We ran r2SCAN on NiRu3As8 (P2/m) and found that its energy above hull is 28 meV/atom, its cohesive energy is 4.26 eV/atom, its states at Fermi level is 0.38 per eV per atom, its unenhanced Sommerfeld coefficient is 10.7 mJ/(mol K²) and its density is 7.97 g/cm³.
We ran r2SCAN on Y4ZnS2 (Cmcm) and found that its energy above hull is 1 meV/atom, its cohesive energy is 4.84 eV/atom, its states at Fermi level is 0.74 per eV per atom, its unenhanced Sommerfeld coefficient is 12.25 mJ/(mol K²) and its density is 4.76 g/cm³.
We ran r2SCAN on Ba2IrAuC (P4/mmm) and found that its energy above hull is 42 meV/atom, its cohesive energy is 4.87 eV/atom, its states at Fermi level is 0.48 per eV per atom, its unenhanced Sommerfeld coefficient is 5.65 mJ/(mol K²), its density is 8.54 g/cm³ and its formation energy with spin-orbit coupling is -0.411 eV/atom.
When Zr5Ru4Ir (P4/mmm) is calculated with r2SCAN, the energy above hull is 22 meV/atom, the cohesive energy is 6.82 eV/atom, the states at Fermi level is 0.34 per eV per atom, the unenhanced Sommerfeld coefficient is 8.0 mJ/(mol K²), the density is 10.04 g/cm³ and the formation energy with spin-orbit coupling is -0.747 eV/atom.
When Sc4CuAgGa2 (R-3m) is calculated with r2SCAN, the energy above hull is 10 meV/atom, the cohesive energy is 4.06 eV/atom, the states at Fermi level is 0.53 per eV per atom, the unenhanced Sommerfeld coefficient is 9.92 mJ/(mol K²) and the density is 5.46 g/cm³.
When CuTiVS4 (Pmma) is calculated with r2SCAN, the energy above hull is 0.0 meV/atom, the cohesive energy is 4.78 eV/atom, the states at Fermi level is 0.26 per eV per atom, the unenhanced Sommerfeld coefficient is 4.27 mJ/(mol K²) and the density is 3.94 g/cm³.
When Cs2MnRhH6 (P-3m1) is calculated with r2SCAN, the energy above hull is 45 meV/atom, the cohesive energy is 2.67 eV/atom, the states at Fermi level is 0.22 per eV per atom, the unenhanced Sommerfeld coefficient is 5.1 mJ/(mol K²) and the density is 3.93 g/cm³.
We ran r2SCAN on Mn2Rh3In (Cmmm) and found that its energy above hull is 17 meV/atom, its cohesive energy is 4.67 eV/atom, its states at Fermi level is 0.42 per eV per atom, its unenhanced Sommerfeld coefficient is 5.94 mJ/(mol K²) and its density is 9.91 g/cm³.
We ran r2SCAN on Hf3TaC4 (Cmmm) and found that its energy above hull is 0.0 meV/atom, its cohesive energy is 8.21 eV/atom, its states at Fermi level is 0.17 per eV per atom, its unenhanced Sommerfeld coefficient is 3.28 mJ/(mol K²), its density is 13.13 g/cm³ and its formation energy with spin-orbit coupling is -1.019 eV/atom.
We ran r2SCAN+rVV10 on Y4SnSb3 (Pm-3m) and found that its energy above hull is 65 meV/atom, its cohesive energy is 4.87 eV/atom, its states at Fermi level is 0.29 per eV per atom, its unenhanced Sommerfeld coefficient is 5.44 mJ/(mol K²), its density is 5.89 g/cm³ and its formation energy with spin-orbit coupling is -1.216 eV/atom.
When Hf2PSe (R3m) is calculated with r2SCAN, the energy above hull is 107 meV/atom, the cohesive energy is 5.95 eV/atom, the states at Fermi level is 0.56 per eV per atom, the unenhanced Sommerfeld coefficient is 5.24 mJ/(mol K²), the density is 10.28 g/cm³ and the formation energy with spin-orbit coupling is -1.282 eV/atom.
When La3Ni2O7 (Cmcm) is calculated with r2SCAN+U, the energy above hull is 5 meV/atom, the states at Fermi level is 0.12 per eV per atom, the unenhanced Sommerfeld coefficient is 3.4 mJ/(mol K²) and the density is 7.06 g/cm³.